Calculated properties

Tm3PbC (Pm-3m); r²SCAN; thulium phonon band centre: 105 cm⁻¹; lead phonon band centre: 77 cm⁻¹; carbon phonon band centre: 461 cm⁻¹
SrMgAu (P-62m); r²SCAN; zz component of the Sr electric-field-gradient tensor in its principal axis system: -2.26 ×10²¹ V/m²; EFG asymmetry parameter η at the Sr site: 0.84; absolute value of the nuclear quadrupole coupling constant of strontium: 16.7 MHz; highest Sr NQR frequency: 2.61 MHz; zz component of the Mg electric-field-gradient tensor in its principal axis system: 0.88 ×10²¹ V/m²; EFG asymmetry parameter η at the Mg site: 0.53